Crystal & Space group & Case & Method & Computed energy gap [eV] \\
\hline
NbV$_{4}$Mo & #216 & - & DFT (r2SCAN) & 0.0 \\
CaCu2O4 & I41/a & - & hybrid DFT (HSE06) & 2.3 \\
CaTaAsO$_{6}$ & #163 & - & DFT (r2SCAN) & 3.4 \\
Ca$_{2}$AuAs & #225 & - & vdW-DF & 0.3 \\
Na4CdUO6 & C2/m & - & hybrid DFT (HSE06) & 3.8 \\
VNi4Pt6Au3 & P4/mmm & - & DFT (r2SCAN) & 0.0 \\
Fr$_{4}$I$_{3}$Cl & #65 & - & hybrid DFT (HSE06) & 4.5 \\
AlTe & #194 & start: r²SCAN & GW (G₀W₀@r²SCAN) & 1.9 \\
BaZn$_{2}$Sn$_{2}$O$_{7}$ & #139 & - & hybrid DFT (HSE06) & 2.8 \\
HgCrTeO$_{6}$ & #15 & - & hybrid DFT (HSE06) & 2.9 \\
Mg2Hg3Zn2Te7 & R3m & -0.75% biaxial strain in the (10-10) plane & hybrid DFT (HSE06) & 0.9 \\
Zr2VPdN & P4/mmm & - & DFT (r2SCAN) & 0.0 \\